## ErAgSi in P-62m, electrons
DFT-HSE06 results
S at carrier concentration 1e+18 cm⁻³ and T = 600 K: -19 μV K⁻¹
S at carrier concentration 1e+19 cm⁻³ and T = 600 K: -20 μV K⁻¹
S at carrier concentration 1e+20 cm⁻³ and T = 600 K: -24 μV K⁻¹
S at carrier concentration 1e+21 cm⁻³ and T = 600 K: -29 μV K⁻¹

## copper diphosphide (CuP2) in P21/c, No. 14, at the r²SCAN equilibrium geometry
an optimally tuned hybrid with spin-orbit coupling results
calculated minimum direct band gap: 1.42 eV

## BaNb2O3(AsO4)2 in R-3m, No. 166
DFT-r2SCAN results
in-plane electron effective mass m*ab: 0.59 m_0

## Sr3FeGe2O9 in P-3m1
DFT-r2SCAN results
Weiss temperature: 390 K

## TaAs(101) [I41md]/Nb2GaC(10-10) [P63/mmc]
r2SCAN+rVV10 results
ideal work of separation (W_sep): 2.13 J/m^2
shortest nearest-neighbor distance across the interface: 2.36 Å
ΔΦ (TaAs relative to Nb2GaC): 0.55 eV

## LuPtSi in I41md, No. 109
MACE-MPA-0 (machine-learned potential) results
enthalpy of formation: -1.14 eV per atom

## NaLi2LaAs2 in P-3m1, No. 164
DFT-r2SCAN results
in-plane electron effective mass m*ab: 0.44 m_0
effective electron mass in the c direction: 0.91 m_0

## RbKPdBr2Cl2 in P2/m, No. 10
AM05 results
incompressibility: 12 GPa